DFT results

formula	symmetry	method	remark	magnetization M [Bohr magnetons per atom]
Rb3KNp2Te6	C2/m	r2SCAN+rVV10	-	0.0
ZnCrP₂O₇	P1, #1	r²SCAN	-	0.4
NaGdTi2O6	Pmn21	r²SCAN	-	0.7
Ba₂Sr₄Ni₂SO₇	P1̄, #2	GAM	-	0.2
Na₂LiUBr₆	P2₁/c, #14	r2SCAN+U	-	0.3
Mn₃Ni₄Zn	R3̄m, #166	r²SCAN	-	1.8
Ni3AlO6	P-3m1	r2SCAN+U	the magnetic order is undecided	0.3
Au2GaAlS4	I-4	HSE	-	0.0
hexagonal Co₂Ge	-	r²SCAN	-	0.0
Zn₄MnSe₅	R3m, #160	r²SCAN	-	0.0
MnPd₅As	P4/mmm, #123	v2-sregTM	not the ground state	0.0
BiPuO₄	I4₁/amd, #141	r²SCAN	-	0.5
LiNbO3-type FeInO₃	-	r²SCAN	-	0.0
CdCl2-type NiI₂	-	r2SCAN0	in its own antiferromagnetic order	0.0
Mg₂HfSnO₆	R3, #146	r2SCAN+U+rVV10	-	0.0
Y2(SO4)3	R-3c	r²SCAN	-	0.0